DFT results

| Crystal | Symmetry | Theory | Net spin moment (with spin-orbit coupling) [μB per formula unit] |
|---|---|---|---|
| SnBa4Ge | #15 | DFT (r2SCAN) | 0.72 |
| Sc2Sn | P63/mmc | DFT (r2SCAN) | 1.74 |
| Ti8GeSb2 | #12 | DFT (r2SCAN) | 1.01 |
| TaRh3Sr8O16 | #82 | DFT (r2SCAN) | 1.92 |
| WCr3Ni12 | P4/mmm | DFT (r2SCAN) | 8.44 |
| Co5CuTe8 | #216 | DFT (r2SCAN) | 2.19 |
| Hf2ScSr3O9 | #164 | DFT (r2SCAN) | 0.99 |
| Sr2NaTeO6 | #14 | DFT (r2SCAN) | 1.00 |
| Pb3La5C | #193 | DFT (r2SCAN) | 0.84 |
| Sn2NiY6 | #189 | DFT (r2SCAN) | 3.46 |
| PdIr3Y4 | #123 | DFT (r2SCAN) | 0.43 |
| Np2FrO6 | #2 | r2SCAN+U | 1.87 |
| Sn3ZnLa5 | #193 | DFT (r2SCAN) | 2.35 |
| WY3C3 | #63 | DFT (r2SCAN) | 0.47 |
| PtSc3N | #221 | DFT (r2SCAN) | 0.96 |
| Li4Mn3Fe3Te2O16 | Cm | r2SCAN+U | 1.00 |
| La5Pd2Au | I4/mcm | DFT (r2SCAN) | 1.31 |
| Sn3Ca5F | #140 | DFT (r2SCAN) | 0.57 |
| TlCdFe2Cl8 | P1 | r2SCAN+U+rVV10 | 1.00 |